Simulation summary

Crystal  Symmetry  Functional  Magnetic anisotropy energy [meV per magnetic atom]
La₃Al₂CrO₉  No. 164  r²SCAN + SOC  0.010